According to DFT (r2SCAN), rhombohedral intermetallic Y3Rh7Cu2 in R-3m has a V_zz at the Cu nucleus of -4.42 ×10²¹ V/m², an EFG asymmetry (Cu) of 0.00, a magnitude of C_Q(Cu) of 23.5 MHz and a Cu NQR frequency ν_NQR (highest line) of 11.8 MHz. According to DFT (r2SCAN), a dilute Sb impurity in rhombohedral zirconium aluminum carbide ZrAl8C7 in R-3m (remark: it replaces Al; with a chemical potential of -0.39 eV for the replaced atom) has a heat of solution with respect to the pure elemental solute of 2.23 eV. At the hybrid DFT (HSE06) level, rhombohedral Ra2NiTe3O12 in R-3m shows a calculated energy gap of 2.8 eV. At the r²SCAN+rVV10 level, BN (110) [F-43m] with a TaN (11-20) [P-6m2] overlayer shows a shortest nearest-neighbor distance across the interface of 1.53 Å and an interface dipole potential step ΔV of -1.33 eV. According to r²SCAN+rVV10, Yb2SI2 in R-3m has an E_hull of 44 meV per atom, a cohesion energy of 4.10 eV atom⁻¹, a calculated density of 6.86 g cm⁻³ and a formation energy E_f calculated with spin–orbit coupling (SOC) of -1.970 eV atom⁻¹. According to DFT (r2SCAN), monoclinic intermetallic Ru2Co2Ni in P2/m (-2% (001) biaxial strain) has an electronic density of states near the Fermi level (within about 0.2 eV) of 1.035 states/eV per atom, an electron spin polarization in an energy window around E_F of -26.24 %, a largest atomic spin magnetic moment of 2.051 μB, a strain energy of 17.27 meV per atom and an average of the two in-plane principal stresses (tension taken as positive) of -11.71 GPa. At the SCAN+rVV10 level, the (101) surface of Ta4FePt in P4/mcc (7.9 Å film) (remark: doubtful: it includes the strain energy of another functional's geometry) shows a γ_surf of 3.0 J/m^2. According to hybrid DFT (HSE06), La4SbS7 in P-4m2 has a calculated energy gap of 0.0 eV. According to r²SCAN+rVV10 with HSE06 band edges, the TaSb2 (10-1) [C2/m]/Ag2GeO3 (010) [P212121] interface (remark: this method failed a lab check: a barrier's change between two metals on one substrate) has an electron barrier height of 0.06 eV and a hole barrier height of 1.18 eV. At the HSE06 with spin–orbit coupling level, p-type carriers in tetragonal copper zinc aluminum sulfide CuZn2AlS4 in I-42m shows a peak τ-scaled power factor σS²/τ at room temperature under the constraint abs(S) ≥ 100 μV K⁻¹ of 18 ×10¹⁰ W/(m K² s). According to DFT (r2SCAN), tetragonal La2Ni4Ge3Sb in P-4m2 has an Im ε_inter at ħω = 3 eV of 9.9 and an Im ε_inter at ħω = 5 eV of 9.4. At the hybrid DFT (HSE06) level, Pb on the Bi site (Pb_{Bi}) in BGO (Bi4Ge3O12) shows a (+/0) charge transition level above the VBM of 1.05 eV, a (+/0) charge transition level below the CBM of 3.90 eV, a (0/-) charge transition level above the VBM of 1.17 eV and a (0/-) charge transition level below the CBM of 3.78 eV. According to DFT (r2SCAN), tetragonal potassium rhodium phosphide KRh2P2 in I4/mmm has a ΔE_f of -0.9 eV atom⁻¹. According to DFT (r2SCAN), monoclinic lithium cerium protactinium sulfide Li3Ce2PaS6 in C2/m has an average volume per atom of 22 Å^3/atom. According to DFT (r2SCAN), orthorhombic ordered Ta0.5Nb0.5N in Pbcm (superlattice period 2 + 2) has a ΔE_f of -1.3 eV atom⁻¹. According to DFT (r2SCAN), monoclinic thulium phosphide TmP5 in P21/m has a ⟨V_Bader⟩(Tm) of 15.7 Å³ and a ⟨V_Bader⟩(P) of 20.7 Å³. According to r²SCAN with spin–orbit coupling, electrons in Cu2CdSiSe2S2 in C2 has a peak τ-scaled power factor σS²/τ at 900 K under the constraint abs(S) ≥ 100 μV K⁻¹ of 8.3 ×10¹⁰ W/(m K² s). According to r²SCAN+rVV10, CaMgAl2Te2S3 in P3m1 has a total magnetic moment per atom of 0.0 μB per atom. At the SevenNet-0 (machine-learned potential) level, orthorhombic NbAsS in Immm (+3% [001] uniaxial strain) shows a softest optical mode frequency at q = 0 (negative if unstable) of 61.02 cm⁻¹. According to r²SCAN+U, monoclinic nickel palladium fluoride NiPd2F8 in C2/m has an electron effective mass along c of 0.76 m0, an effective electron mass along a* of 8.5 m0 and an electron effective mass along b of 41 m0. At the DFT (r2SCAN) level, tetragonal intermetallic Mg2TiRh4Ga in P4/mmm shows a 4p orbital population per Ga atom (occupied states) of 2.5 and a DOS-weighted average of E − E_F over occupied Ga 4p states of -3.59 eV. According to hybrid DFT (HSE06), Ag2FeAlO4 in P-3m1 has a calculated energy gap of 2.5 eV. According to DFT (r2SCAN), Sr4In3 in R-3 has a total magnetic moment per atom of 0.0 μB per atom. At the r²SCAN+rVV10 level, monoclinic strontium plutonium iodide SrPuI6 in C2/c shows a V_zz at the Sr nucleus of 1.49 ×10²¹ V/m², an EFG asymmetry (Sr) of 0.44, a magnitude of C_Q(Sr) of 11.0 MHz and a Sr NQR frequency ν_NQR (highest line) of 1.80 MHz.